First-principles data

Y₂MgCBi (space group P4/mmm, tetragonal)
functional: r2SCAN
R at λ = 450 nm: 40 %
R at λ = 550 nm: 40 %
R at λ = 633 nm: 38 %
R at λ = 650 nm: 38 %

C₁₂H₄₀As₂Mn₃N₈S₈ (space group P1̄, triclinic)
functional: HSE06
calculated minimum direct band gap: 2.52 eV

La₃Rh₂Cu₂Ge₂Si₂ (space group Immm, orthorhombic)
functional: r2SCAN
unscreened free-carrier plasma energy ħω_p: 3.20 eV
lowest bare plasma energy over all polarisations: 3.14 eV
lowest-energy plasmon: 14.50 eV
solar absorptance of an opaque sample: 49 %
daylight transmission at 10 nm thickness: 33 %
hyperbolic bandwidth: 0.00 eV

Ba₂RuO₅ (space group P4/mmm, tetragonal)
functional: r2SCAN
magnetic moment: 0.00 μ_B/atom

Nb₈In (space group I4/mmm, tetragonal)
functional: r2SCAN
dimensionless electron–phonon coupling (EPC) strength λ: 1.00
relative contribution of the three lowest phonon branches to λ: 26 %
superconducting Tc: 9.1 K
anisotropic Tc: 9.7 K
critical temperature Tc estimated with McMillan's equation: 9.3 K
Tc (Allen-Dynes): 9.8 K

ordered Ge₀.₁₂₅Si₀.₈₇₅ (space group R3, rhombohedral)
functional: PET-OMAD-S (machine-learned potential)
polycrystalline shear modulus in the Voigt-Reuss-Hill approximation: 40.89 GPa
Young's modulus (Voigt–Reuss–Hill average): 105.0 GPa
second-order elastic constant C11: 134.1 GPa
second-order elastic constant C12: 51.91 GPa
second-order elastic constant C13: 56.94 GPa
second-order elastic constant C33: 130.9 GPa

Zr₃Rh₂Pd (space group Cmmm, orthorhombic)
functional: r2SCAN
Zr 4d contribution to N(EF) in states per eV per Zr atom: 1.10
Rh 4d contribution to N(EF) in states per eV per Rh atom: 0.63
Pd 4d contribution to N(EF) in states per eV per Pd atom: 0.38

TaPd2Au6 (space group C2/m)
functional: r2SCAN
shortest Ta–Pd distance: 2.79 Å
shortest Pd–Au distance: 2.81 Å
nearest-neighbour Au–Au distance: 2.82 Å